At the r2SCAN+rVV10 level, K2 P2 S7 Sm1 in C2 (at 300 K) shows a cubic forces at classical thermal displacements percent of harmonic of 18, a four phonon percent of heat carrying phonons scattering of 15 and a tunnelling percent of conductivity of 30.
At the r2SCAN+rVV10 level, P$_2$Se in P2$_1$/m, monoclinic (T/K = 300) shows a cubic forces at classical thermal displacements percent of harmonic of 16, a four phonon percent of heat carrying phonons scattering of 9 and a tunnelling percent of conductivity of 1.
At the r2SCAN+U level, CoCrSbO$_6$ in P4$_2$nm, tetragonal (T/K = 300) shows a cubic forces at classical thermal displacements percent of harmonic of 13, a four phonon percent of heat carrying phonons scattering of 2 and a tunnelling percent of conductivity of 2.
At the r2SCAN+U+rVV10 level, CoMn$_3$O$_8$ in R-3m, rhombohedral (T/K = 600) shows a cubic forces at classical thermal displacements percent of harmonic of 18, a four phonon percent of heat carrying phonons scattering of 7 and a tunnelling percent of conductivity of 2.
At the r2SCAN+rVV10 level, CrMoSe4 in P-6m2 (at 600 K) shows a cubic forces at classical thermal displacements percent of harmonic of 20, a four phonon percent of heat carrying phonons scattering of 9 and a tunnelling percent of conductivity of 0.00.
According to r2SCAN meta-GGA, FeAsP in Pmn2$_1$, orthorhombic (T/K = 300) has a cubic forces at classical thermal displacements percent of harmonic of 11, a four phonon percent of heat carrying phonons scattering of 4 and a tunnelling percent of conductivity of 0.00.
According to r2SCAN meta-GGA, yavapaiite-type BaGe(PO4)2 in C2/m (at 600 K) has a cubic forces at classical thermal displacements percent of harmonic of 18, a four phonon percent of heat carrying phonons scattering of 26 and a tunnelling percent of conductivity of 23.
At the r2SCAN+U level, Ca$_2$CrNbO$_6$ in P2$_1$/c, monoclinic (T/K = 300) shows a cubic forces at classical thermal displacements percent of harmonic of 14, a four phonon percent of heat carrying phonons scattering of 8 and a tunnelling percent of conductivity of 8.
At the r2SCAN meta-GGA level, magnesium sulphide in R3m, rhombohedral (T/K = 300) shows a cubic forces at classical thermal displacements percent of harmonic of 21, a four phonon percent of heat carrying phonons scattering of 13 and a tunnelling percent of conductivity of 1.
According to r2SCAN meta-GGA, copper(II) selenate in C2/c, monoclinic (T/K = 300) has a cubic forces at classical thermal displacements percent of harmonic of 16, a four phonon percent of heat carrying phonons scattering of 17 and a tunnelling percent of conductivity of 5.
At the r2SCAN+rVV10 level, alpha-vanadium(V) oxide (T/K = 600) shows a cubic forces at classical thermal displacements percent of harmonic of 21, a four phonon percent of heat carrying phonons scattering of 21 and a tunnelling percent of conductivity of 17.
According to r2SCAN meta-GGA, Li3GaSiO5 in Pna21 (at 600 K) has a cubic forces at classical thermal displacements percent of harmonic of 23, a four phonon percent of heat carrying phonons scattering of 8 and a tunnelling percent of conductivity of 14.
At the r2SCAN+U level, BaMn(SeO$_4$)$_2$ in R-3, rhombohedral (T/K = 600) shows a cubic forces at classical thermal displacements percent of harmonic of 22, a four phonon percent of heat carrying phonons scattering of 21 and a tunnelling percent of conductivity of 39.
According to r2SCAN+rVV10, silver difluoride in Pbcn, orthorhombic (T/K = 300) has a cubic forces at classical thermal displacements percent of harmonic of 24, a four phonon percent of heat carrying phonons scattering of 12 and a tunnelling percent of conductivity of 22.
According to r2SCAN+rVV10, RbLaSeS in R3m, rhombohedral (T/K = 600) has a cubic forces at classical thermal displacements percent of harmonic of 29, a four phonon percent of heat carrying phonons scattering of 17 and a tunnelling percent of conductivity of 6.
At the r2SCAN+rVV10 level, BaCaMgSb2 in Cmc21 (at 300 K) shows a cubic forces at classical thermal displacements percent of harmonic of 18, a four phonon percent of heat carrying phonons scattering of 9 and a tunnelling percent of conductivity of 4.
According to r2SCAN meta-GGA, MoSi2-type Ti$_2$Pd in I4/mmm, tetragonal (T/K = 600) has a cubic forces at classical thermal displacements percent of harmonic of 17, a four phonon percent of heat carrying phonons scattering of 15 and a tunnelling percent of conductivity of 3.
At the r2SCAN+U level, GaCrGeO6 in P42nm (at 300 K) shows a cubic forces at classical thermal displacements percent of harmonic of 14, a four phonon percent of heat carrying phonons scattering of 5 and a tunnelling percent of conductivity of 6.
At the r2SCAN+rVV10 level, Ga$_2$CrS$_4$ in P-1, triclinic (T/K = 600) shows a cubic forces at classical thermal displacements percent of harmonic of 28, a four phonon percent of heat carrying phonons scattering of 13 and a tunnelling percent of conductivity of 4.
According to r2SCAN meta-GGA, BaLa$_2$ZnS$_5$ in I4/mcm, tetragonal (T/K = 300) has a cubic forces at classical thermal displacements percent of harmonic of 18, a four phonon percent of heat carrying phonons scattering of 10 and a tunnelling percent of conductivity of 18.
According to r2SCAN+U, Fe$_4$O$_3$F$_5$ in Cmcm, orthorhombic (T/K = 600) has a cubic forces at classical thermal displacements percent of harmonic of 26, a four phonon percent of heat carrying phonons scattering of 15 and a tunnelling percent of conductivity of 28.
According to r2SCAN meta-GGA, CuGe$_2$P$_3$ in Cc, monoclinic (T/K = 600) has a cubic forces at classical thermal displacements percent of harmonic of 22 and a four phonon percent of heat carrying phonons scattering of 17.
According to r2SCAN meta-GGA, Ra$_2$MgMoO$_6$ in Fm-3m, cubic (T/K = 300) has a cubic forces at classical thermal displacements percent of harmonic of 15, a four phonon percent of heat carrying phonons scattering of 5 and a tunnelling percent of conductivity of 5.
At the r2SCAN meta-GGA level, MgZnS2 in Pmn21 (at 300 K) shows a cubic forces at classical thermal displacements percent of harmonic of 21, a four phonon percent of heat carrying phonons scattering of 10 and a tunnelling percent of conductivity of 1.
According to r2SCAN meta-GGA, WPt2 in Immm (at 600 K) has a cubic forces at classical thermal displacements percent of harmonic of 20, a four phonon percent of heat carrying phonons scattering of 25 and a tunnelling percent of conductivity of 2.
According to r2SCAN meta-GGA, Sc$_{11}$Ge$_{10}$ in I4/mmm, tetragonal (T/K = 600) has a cubic forces at classical thermal displacements percent of harmonic of 24, a four phonon percent of heat carrying phonons scattering of 9 and a tunnelling percent of conductivity of 32.
According to r2SCAN+U, Fe4 Mg1 Ni1 O8 in C2/m (at 300 K) has a cubic forces at classical thermal displacements percent of harmonic of 17, a four phonon percent of heat carrying phonons scattering of 3 and a tunnelling percent of conductivity of 2.
At the r2SCAN+rVV10 level, aluminum monoselenide in P6$_3$/mmc, hexagonal (T/K = 600) shows a cubic forces at classical thermal displacements percent of harmonic of 23, a four phonon percent of heat carrying phonons scattering of 21 and a tunnelling percent of conductivity of 1.
According to r2SCAN meta-GGA, MgCrSe$_2$ in P4/mmm, tetragonal (T/K = 300) has a cubic forces at classical thermal displacements percent of harmonic of 21, a four phonon percent of heat carrying phonons scattering of 14 and a tunnelling percent of conductivity of 2.
According to r2SCAN+rVV10, BaTe3 in P-421m (at 300 K) has a cubic forces at classical thermal displacements percent of harmonic of 23, a four phonon percent of heat carrying phonons scattering of 9 and a tunnelling percent of conductivity of 10.
At the r2SCAN meta-GGA level, Ca$_2$AgRuO$_6$ in R3, rhombohedral (T/K = 300) shows a cubic forces at classical thermal displacements percent of harmonic of 19, a four phonon percent of heat carrying phonons scattering of 6 and a tunnelling percent of conductivity of 10.
According to r2SCAN+rVV10, Mn$_2$HfSe$_6$ in C2/m, monoclinic (T/K = 300) has a cubic forces at classical thermal displacements percent of harmonic of 18, a four phonon percent of heat carrying phonons scattering of 6 and a tunnelling percent of conductivity of 1.